Simulation summary

Ba₂NiRhO₆ (R3̄m) was studied in r²SCAN+U, where its unit cell volume (hexagonal axes, 60 atoms) equals 805.2 Å³. V4GaC2As (P-6m2) was studied in r²SCAN-L, where its unit cell volume (Z = 1) equals 95.39 Å³ and its volume per atom equals 11.92 Å³. Within SevenNet-0 (machine-learned potential), hexagonal NbB₂ is found to have a unit cell volume (3 atoms) of 28.07 Å³. Within PET-OMAD-S (machine-learned potential), Pb₃SeTe₂ (P3̄m1) is found to have a unit cell volume of 190.3 Å³ and a number of atoms in the cell of 6. Within DFT-PBEsol, RhCuTe₄ (P2/m) is found to have a unit cell volume (6 atoms) of 142.2 Å³. EuTiO2S (P4/mmm) was studied in DFT-PBEsol, where its unit cell volume equals 73.25 Å³ and its number of formula units Z equals 1. Within DFT-PBE, GeSi₅N₈ (Pm) is found to have a unit cell volume of 153.9 Å³ and a number of formula units Z of 1. C₃H₉HgI₃S (P2₁/c) was studied in r²SCAN+rVV10, where its unit cell volume equals 1153 Å³ and its number of atoms in the cell equals 68. Within DFT-r2SCAN, Sr2ZnI6 (Pc) is found to have a unit cell volume (Z = 2) of 825.8 Å³. Within r²SCAN+U, NiO2 (Pa-3) is found to have a unit cell volume of 108.8 Å³, a number of atoms in the cell of 12 and a volume per atom of 9.070 Å³. InAl₅As₄P₂ (P3m1) was studied in DFT-r2SCAN, where its unit cell volume equals 274.9 Å³ and its number of atoms in the cell equals 12. Within DFT-HSE06, Sc₂As (P4/nmm) is found to have a unit cell volume of 118.6 Å³, a number of atoms in the cell of 6 and a volume per atom of 19.77 Å³. Within SevenNet-l3i5 (machine-learned potential), KCeIrO₄ (I4mm) is found to have a unit cell volume (14 atoms) of 196.2 Å³. Lu₂CS (P6₃/mmc) was studied in DFT (LDA), where its unit cell volume equals 132.5 Å³, its number of atoms in the cell equals 8 and its volume per atom equals 16.57 Å³. Ni₃CuSi₄ (Pm) was studied in DFT-r2SCAN, where its unit cell volume equals 98.00 Å³ and its number of atoms in the cell equals 8. Within GFN1-xTB (tight binding), SiGe (P3m1) is found to have a unit cell volume of 231.5 Å³ and a number of formula units Z of 5.